Calculated properties

crystal & space group & functional & phonon energy at 50% accumulation of the 77 K electrical resistivity [meV] \\
\hline
Y$_{3}$Cu$_{4}$Si$_{4}$ & Immm, #71 & DFT (r2SCAN) & 14 \\
InSnSb & P3m1, #156 & DFT (r2SCAN) & 7.9 \\